PET-MAD-S 1.6 (machine-learned potential) gives ZnSb2 [Pna2_1, orthorhombic] a formation energy of -0.07 eV/atom. r2SCAN predicts that PdRhYGe2 [P4/nmm, tetragonal] has a formation energy of -0.87 eV/atom. r2SCAN predicts that AlGaAu [P4/nmm, tetragonal] has a formation energy of -0.36 eV/atom. HSE06 gives Al3InN3Sb [P3m1, trigonal] (remark: doubtful: it includes the strain energy of another functional's geometry) a formation energy of -0.95 eV/atom. r2SCAN predicts that half-Heusler CdNaAs has a formation energy of -0.49 eV/atom. vdW-DF-cx predicts that NbTc2N2 [R-3m] has a formation energy of -0.62 eV/atom. r²SCAN+D4 gives P4Se5 [Pna2_1, orthorhombic] a formation energy of -0.02 eV/atom. r²SCAN+rVV10 gives CrSeS [P6_3mc, hexagonal] a formation energy of -0.62 eV/atom. PET-OMat-S (machine-learned potential) gives Ag3Mo5 [Cmm2, orthorhombic] a formation energy of 0.27 eV/atom. MS1 gives TiW2Si2C5 [P3m1, trigonal] (remark: doubtful: it includes the strain energy of another functional's geometry) a formation energy of 0.32 eV/atom. r²SCAN+rVV10 predicts that InSnBr3 [R-3] has a formation energy of -0.76 eV/atom. r²SCAN-L predicts that Zr2I5Br [Amm2] (remark: doubtful: it includes the strain energy of another functional's geometry) has a formation energy of -1.32 eV/atom. r²SCAN0 gives AlSr11Ba24O36 [Pm, monoclinic] a formation energy of -2.77 eV/atom. r2SCAN gives Ag5RhY6 [Cmmm, orthorhombic] a formation energy of -0.41 eV/atom. HSE06 gives In2AgBa [R3m, rhombohedral] a formation energy of -0.36 eV/atom. r²SCAN+rVV10 predicts that LaCs3I6 [P4_2/m, tetragonal] has a formation energy of -1.81 eV/atom. r2SCAN gives Ir2Mn [Cmcm, orthorhombic] a formation energy of -0.31 eV/atom. r²SCAN+U predicts that UZnF6 [C2/m, monoclinic] has a formation energy of -3.42 eV/atom. r2SCAN gives Bi2CaSr3O9 [P-1, triclinic] a formation energy of -2.24 eV/atom. r²SCAN+rVV10 predicts that ZnYFrTe3 [Cmcm, orthorhombic] has a formation energy of -1.29 eV/atom. WC predicts that Sn6PtPdSr2 [Amm2, orthorhombic] (remark: doubtful: it includes the strain energy of another functional's geometry) has a formation energy of -0.64 eV/atom. PBEsol gives ScZr3Si4Te4 [P4mm] a formation energy of -0.87 eV/atom. r²SCAN+rVV10 gives CsSiHTeSe [Cm, monoclinic] a formation energy of -0.63 eV/atom. r²SCAN+U gives Ni2CaO4 [P-1, triclinic] a formation energy of -1.63 eV/atom.